Simulation summary

compound & symmetry & system & theory & remark & result \\
\hline
a-C$_{42}$H$_{29}$Si$_{29}$ (ρ = 2.034 g/cm³) & - & - & r2SCAN+rVV10 & a learned potential made the glass; this method failed its lab check; its conductivities tend to be low & Allen–Feldman thermal conductivity κ$_{AF}$ at 300 K 0.776 W/m·K; thermal diffusivity α at 300 K 0.439 mm²/s \\
CsRbCa2Sb2 & P4mm & - & r2SCAN+rVV10 & - & mean Cs Bader volume 44.4 Å^3; mean Rb Bader volume 34.7 Å^3; mean Ca Bader volume 16.8 Å^3; mean Sb Bader volume 67.2 Å^3 \\
NaCa$_4$AgSn$_2$ & R-3m, #166 & - & HSE06 & - & computed band gap including spin-orbit coupling 0.00 eV \\
Sc$_7$Ge$_2$N$_{10}$ & P-3m1, #164 & - & r²SCAN & - & computed band-gap energy 0.00 eV \\
BiTe$_2$ & C2/m, #12 & - & r2SCAN+D3(BJ) & - & mean layer spacing 5.193 Å \\
Ca$_2$NiSi & R3m, #160 & - & r2SCAN+rVV10 & - & unscreened free-electron (Drude) plasma energy 3.87 eV; minimum principal-axis bare plasma energy ħω_p,min 2.29 eV; lowest plasmon energy ħω_pl 11.82 eV; plasmonic FOM (−Re ε/Im ε) at 633 nm 0.53; total solar absorptance of an opaque surface 39 %; luminous transmittance T$_{lum}$ for a 10 nm thin film 51 % \\
Ni$_7$GeSi$_2$ & I4/mmm, #139 & - & r²SCAN & - & nearest-neighbour Ni–Si distance 2.25 Å; nearest-neighbour Ni–Ge distance 2.49 Å; smallest nickel–nickel separation d$_{min}$ 2.49 Å \\
GaSb$_3$(PO$_4$)$_6$ & R3, #146 & - & r²SCAN & - & C11 139 GPa; C12 18.3 GPa; C13 53.6 GPa; C33 120 GPa; C44 59.1 GPa; C14 -8.1 GPa \\
Cu$_3$(TeO$_3$)$_2$I$_2$ & C2/m, #12 & - & r2SCAN+rVV10 & - & b-axis electron effective mass 0.81 m₀; electron effective mass at 13° from [101] 2.2 m₀; electron effective mass at 17° from [10−1] 3.1 m₀ \\
tetragonal RbLi2F3 & I4/mmm & - & PBEsol & - & lowest optical phonon frequency at Γ (imaginary shown as negative) 99.46 cm⁻¹; mean electronic dielectric constant ε$_∞$ 2.194; mean phonon thermal conductivity κ$_{ph}$ at a temperature of 300 K 3.107 W/m·K; 300 K lattice thermal conductivity (LTC) transverse to the c axis 3.661 W/m·K; lattice thermal conductivity κ$_L$ along c at 300 K 1.997 W/m·K; lattice thermal conductivity (κ$_{xx}$ + κ$_{yy}$ + κ$_{zz}$)/3 at 300 K with one isotope per element 3.115 W/m·K \\
Au$_5$Si & P1, #1 & - & r²SCAN & - & Au 5d orbital occupancy per atom 9.7; band center ε_5d − E$_F$ of occupied Au states -4.68 eV; Si 3p orbital occupancy per atom 3.1; band center ε_3p − E$_F$ of occupied Si states -4.66 eV \\
La2Pd4Zn3Ga & P-4m2 & - & r²SCAN & - & La 5d PDOS at E$_F$ (states/eV/La atom) 1.00; La 4f PDOS at E$_F$ (states/eV/La atom) 0.11; Pd 4d PDOS at E$_F$ (states/eV/Pd atom) 0.20; Zn 3d PDOS at E$_F$ (states/eV/Zn atom) 0.010; Ga 4s PDOS at E$_F$ (states/eV/Ga atom) 0.053; Ga 4p PDOS at E$_F$ (states/eV/Ga atom) 0.89 \\
Bi$_6$Se$_5$ & C2/m, #12 & - & PBEsol & - & near-Fermi-level density of states (DOS, window half-width ≈ 0.4 eV) 0.440 states/eV per atom; isotropic shear modulus μ (Hill approximation) 17.59 GPa; Hill-averaged Young's modulus 46.48 GPa; Hill-averaged Poisson ratio 0.321; longitudinal wave speed c$_L$ in a polycrystal 2.735 km/s; transverse elastic wave velocity in the polycrystal 1.404 km/s \\
FeC$_2$O$_4$·2H$_2$O & C2/c, #15 & - & r2SCAN+U+rVV10 & - & B$_0$ 34 GPa \\
Li$_4$TaNb$_3$O$_{12}$ & R3, #146 & point defect Cr$_{Li}$, Wyck. 3a, frac. coords. 0 0 0.5 & HSE06 & further charges may be stable & zero-phonon line for electron capture in charge state +3 3.61 eV; Franck–Condon shift for electron capture at charge +3 1.15 eV; mean phonon energy ħω for electron capture at q = +3 81 meV; lower bound on the electron–phonon coupling strength (Huang–Rhys S) for electron capture at defect charge +3 14.2; classical energy barrier to non-radiative electron capture by the defect in charge state +3 1.32 eV; vertical emission energy for radiative electron capture by the +3 state 2.46 eV \\
AlSiTe & R-3m, #166 & XPS Si 2p signal, reference: silicon, in space group 227 & r²SCAN & - & VBM-referenced binding energy (BE) 98.96 eV; core-level shift 0.17 eV; initial-state component of the XPS chemical shift 0.17 eV; screening contribution to ΔE$_B$ 0.00 eV \\
BiTlF$_6$ & R-3, #148 & - & r²SCAN & - & ΔE$_f$ -2.25 eV atom⁻¹ \\
Sc3SiTe2 & C2/m & - & r²SCAN & - & unscreened free-electron (Drude) plasma energy 3.29 eV; minimum principal-axis bare plasma energy ħω_p,min 2.77 eV; lowest plasmon energy ħω_pl 0.86 eV; optical transparency window width ΔE above the plasmon 0.00 eV; total solar absorptance of an opaque surface 60 %; luminous transmittance T$_{lum}$ for a 10 nm thin film 38 % \\
Fm-3m Co2FeGa(111) on R-3m GaGeTe(0001) & - & - & r2SCAN+rVV10 & this method failed a lab check: work of separation & ideal work of separation 1.28 J/m2 \\
AlCr(BO$_3$)$_2$ & R-3, #148 & temperature: 300, mass of: Al, mass: 52.0 & Boltzmann equation in r2SCAN+U, with Al's mass set to 52 & without scattering by spins & r2SCAN+U Boltzmann-transport lattice thermal conductivity κ$_{lat}$ at 300 K, averaged over x, y and z, with the mass of one element artificially changed 34.57 W/m·K; κ$_L$ along the highest-κ$_L$ direction with one element's mass modified (BTE, r²SCAN+U, 300 K) 36.13 W/m·K; κ$_{lat}$ along the lowest-conductivity axis (T = 300 K, BTE, r²SCAN+U, mass of one atomic species changed) 31.44 W/m·K; ratio of highest to lowest directional lattice thermal conductivity at 300 K from the Boltzmann transport equation with r2SCAN+U and a modified atomic mass for one element 1.15; average isotopically pure lattice thermal conductivity at 300 K (BTE, r2SCAN+U, atomic mass of one element modified) 35.03 W/m·K; κ$_L$ along a at 300 K (r2SCAN+U BTE, one element's mass changed) 36.13 W/m·K \\
BaCu$_2$Si & Pmmn, #59 & - & r²SCAN & - & intensity reflection coefficient at 450 nm 40 %; intensity reflection coefficient at 550 nm 52 %; intensity reflection coefficient at 633 nm 54 %; intensity reflection coefficient at 650 nm 54 % \\
CaMg$_2$SbN & P4/mmm, #123 & 121Sb nuclear gamma resonance (NGR) spectrum & r²SCAN & - & Sb isomer shift δ (vs. InSb) 1.47 mm/s; antimony nuclear quadrupole coupling e²Qq -7.99 mm/s; main component V$_{zz}$ of the EFG tensor at Sb 18.2 ×10²¹ V/m²; (V$_{xx}$ − V$_{yy}$)/V$_{zz}$ at the Sb site 0.00 \\
Ti$_4$IrSb$_2$ & I4/mcm, #140 & - & r²SCAN & - & unsigned quadrupole coupling constant (QCC) of Sb 140 MHz; highest NQR transition frequency for Sb 40.9 MHz \\
MgZn2 & C2/c & (001) surface, 4.8 Å film & LDA & - & near-Fermi-level density of states (DOS, window half-width ≈ 0.2 eV) 0.438 states/eV per atom \\
K$_2$ZnSb(SH)S$_3$ & P-1, #2 & - & r2SCAN shifted to the HSE06 gap & - & static index of refraction (electronic only) 2.10; electronic contribution to the dielectric constant 4.41; real refractive index (589 nm) 2.20; long-wavelength Δn 0.141; birefringence at 589 nm 0.177; Abbe number V$_d$ 15 \\
CsTl2In3I6 & C2/m & - & r2SCAN+rVV10 & - & E$_{hull}$ 45 meV per atom; atomisation energy per atom 2.60 eV atom⁻¹; crystal density 5.62 g/cc; E$_{form}$ (SOC) -0.720 eV atom⁻¹ \\
Ba$_2$OBr$_2$ & Ibam, #72 & mobile holes (h⁺) & HSE06 with spin–orbit coupling & - & Seebeck coefficient at 300 K and a carrier concentration of 1e+18 cm⁻³ 677 μV K⁻¹; Seebeck coefficient at 300 K and a carrier concentration of 1e+19 cm⁻³ 479 μV K⁻¹; Seebeck coefficient at 300 K and a carrier concentration of 1e+20 cm⁻³ 282 μV K⁻¹; Seebeck coefficient at 300 K and a carrier concentration of 1e+21 cm⁻³ 102 μV K⁻¹ \\
X$_1$-La$_2$SiO$_5$(10-1)/anti-Ruddlesden-Popper Ca$_4$P$_2$O(110) heterojunction & - & - & r2SCAN+rVV10 with HSE06 band edges & - & valence band offset (La$_2$SiO$_5$ relative to Ca$_4$P$_2$O) -3.66 eV; conduction band offset (La$_2$SiO$_5$ relative to Ca$_4$P$_2$O) 0.545 eV \\
MnGa$_2$ & P4/mmm, #123 & - & r²SCAN & without LO-TO splitting & top zone-centre optical mode 296 cm⁻¹ \\
gamma′-Fe$_3$NiN & - & (111) surface plane & r²SCAN & - & WF 5.28 eV \\
SrBe$_2$P$_2$ & P-3m1, #164 & - & MS2 & - & harmonic mean of the directional hole effective masses 0.315 m₀ \\
Hf$_3$ZrO$_8$ & I-42m, #121 & - & r²SCAN & - & frequency of the most intense IR-active phonon 458 cm⁻¹; IR intensity of the most intense mode 6000 km/mol; total IR intensity 13169 km/mol; wavenumber of the highest-lying longitudinal polar phonon 730 cm⁻¹ \\